First-principles data

Formula & Functional & Work of separation W_sep [J m⁻²] & Shortest interfacial contact distance [Å] & Interfacial dipole energy [eV] \\
\hline
CaF2(110) deposited on cubic ZnS(110) & r²SCAN+rVV10 & 0.790 & 2.08 & -2.34 \\